With MGGAC, we obtain for BeCdZn₂Se₄ [R3m] a hole effective mass mh* harmonically averaged over directions of 0.506 m₀. Calculations on Ca₃Au₄In₂Ga₂ [P3̄m1] with r2SCAN yield an imaginary dielectric function ε2 (interband only) at 3 eV of 11 and an imaginary dielectric function ε2 (interband only) at 5 eV of 5.7. With r²SCAN+rVV10, we obtain for Sb-121 Mossbauer data on Sr₃Cu₂Sb₄ [C2/m] a mean IS (vs. InSb) of 0.29 mm/s. With r2SCAN, we obtain for MgCoPd₆ [P4/mmm] a magnetisation μ0M of 0.33 T and a spin polarisation at the Fermi level of -40 %. With HSE06 + SOC, we obtain for p-type transport in HfP₂S₆ [Fdd2] a largest ratio of power factor to scattering time at 300 K of 13 ×10¹⁰ W/(m K² s), a largest ratio of power factor to scattering time at 600 K of 18 ×10¹⁰ W/(m K² s) and a largest ratio of power factor to scattering time at 900 K of 19 ×10¹⁰ W/(m K² s). Calculations on monoclinic As₂S₃ (010) deposited on cubic CdS (110) with r²SCAN+rVV10 with HSE06 band edges yield a band offset VBM(As₂S₃) − VBM(CdS) of -0.10 eV and a band offset CBM(As₂S₃) − CBM(CdS) of 0.49 eV. Calculations on Be2SnGeP2As2 [C2] with r2SCAN yield a me* of 0.33 m₀. With PBEsol, we obtain for the neutral point defect Vac_{Al} in HfCrRuAl [F4̄3m] (32-atom cell) (remark: doubtful: the moment doesn't fit the electron count, so bands are partly filled on this k-mesh) a total spin moment per cell of 25.44 Bohr magnetons and a largest local spin magnetic moment μ_spin of 2.964 Bohr magnetons. Calculations on zinc selenite [Pnma] with HSE06 yield a calculated min. direct gap of 5.39 eV. With r²SCAN+rVV10, we obtain for CuCr(NH₃)₄O₄ [C2/c] a minimum nitrogen–hydrogen bond distance d_min of 1.02 Å, a minimum chromium–oxygen bond distance d_min of 1.64 Å and a minimum copper–nitrogen bond distance d_min of 2.00 Å. With r2SCAN, we obtain for Fe2PdPt4Cu [P4mm] (remark: metallic, and in good metals electrons carry most of the heat) a Pugh ratio (K/G) of 2.75, a P-wave velocity VP of 4.55 km/s, a transverse wave speed cT of 2.25 km/s, an average speed of sound of 2.53 km/s, a θD of 311 K and a κL,min of 0.86 W m⁻¹ K⁻¹. With r2SCAN, we obtain for alpha-SrCN2 [Pnma] a phonon cut-off frequency ν_max of 2160 cm-1, a highest long-wavelength LO phonon frequency ωLO of 2160 cm-1, an average phonon frequency ⟨ω⟩ of 516 cm-1, a first-moment Debye temperature of 990 K, a maximum phonon gap of 718 cm-1 and a phonon zero-point energy EZP of 96.0 meV per atom. Calculations on the Sc₄GeAs₂Se (111) surface [P2/m] (terminated by Sc₄GeAs₂Se over Sc₄GeAs₂Se) with r2SCAN yield an outward relaxation of surface Sc atoms relative to the slab center of -0.11 Å, an outward relaxation of surface Se atoms relative to the slab center of 0.07 Å, an outward relaxation of surface As atoms relative to the slab center of 0.10 Å and an outward relaxation of surface Ge atoms relative to the slab center of 0.12 Å. With r2SCAN, we obtain for the Ni₂ZrSb (0001) surface [P6₃/mmc] (terminated by half a layer of Sb over Ni) a workfunction of 4.87 eV. Calculations on CoIrS4 [P21/c] with r2SCAN yield an elastic stiffness C46 of 0.4 GPa. Calculations on orthorhombic Ba₂ZnSb₂ (110)/tetragonal CuInSe₂ (101) with r²SCAN+rVV10 yield an ideal work of separation (W_sep) of 0.765 J/m^2, a shortest interfacial contact distance of 2.63 Å and an interface dipole potential step ΔV of -2.82 eV.